monoclinic calcium bismuth scandium oxide (Ca$_2$BiScO$_6$) [No. 14] was studied in DFT (r2SCAN), where its vibrational entropy (50 K) equals 11 J/(mol K), its vibrational entropy (100 K) equals 47 J/(mol K), its vibrational entropy (200 K) equals 133 J/(mol K), its vibrational entropy (298 K) equals 206 J/(mol K), its vibrational entropy (600 K) equals 360 J/(mol K) and its vibrational entropy (1000 K) equals 483 J/(mol K). Within PBEsol+DMFT, rhombohedral Ti-Co compound TiCo$_3$ [No. 166] is found to have an electronic heat capacity coefficient γ of 27.444 mJ/(mol K²). Within DFT (r2SCAN), trigonal Y-Au-Zn-Ga compound YAu$_2$Zn$_2$Ga [No. 164] is found to have an energy above hull of 82 meV/atom, a cohesive energy of 3.27 eV/atom, a states at Fermi level of 0.34 per eV per atom, an unenhanced Sommerfeld coefficient of 4.80 mJ/(mol K²), a density of 10.32 g/cm³ and a formation energy with spin-orbit coupling of -0.497 eV/atom. LiScPd2 [P4/mmm] was studied in DFT-PBEsol, where its mean linear thermal expansion coefficient at 300 K equals 13.83 10⁻⁶/K, its mean Grüneisen parameter at 300 K equals 1.798, its heat capacity at constant pressure at 300 K equals 93.32 J/(mol K) and its entropy at 298.15 K equals 124.80 J/(mol K). Within PBEsol+DMFT, cubic Mg-Zr-Ni compound MgZrNi$_2$ [No. 225] is found to have an electronic heat capacity coefficient γ of 7.584 mJ/(mol K²). Within r2SCAN+rVV10, trigonal HfPo$_2$ [No. 164] is found to have an energy above hull of 0.0 meV/atom, a cohesive energy of 4.50 eV/atom, a states at Fermi level of 0.27 per eV per atom, an unenhanced Sommerfeld coefficient of 1.92 mJ/(mol K²), a density of 9.97 g/cm³ and a formation energy with spin-orbit coupling of -0.550 eV/atom. Within DFT (r2SCAN), chalcopyrite CdSnSb$_2$ is found to have a lowest optical phonon at the zone centre (negative if imaginary) of 35.07 cm⁻¹, a mean linear thermal expansion coefficient at 300 K of 5.368 10⁻⁶/K, a mean Grüneisen parameter at 300 K of 0.601, a heat capacity at constant pressure at 300 K of 97.08 J/(mol K) and an entropy at 298.15 K of 179.36 J/(mol K). Within DFT (r2SCAN), ZnCrIrO6 [P42nm] is found to have an energy above hull of 135 meV/atom, a cohesive energy of 4.60 eV/atom, a states at Fermi level of 0.12 per eV per atom, an unenhanced Sommerfeld coefficient of 2.61 mJ/(mol K²), a density of 7.33 g/cm³ and a formation energy with spin-orbit coupling of -1.376 eV/atom.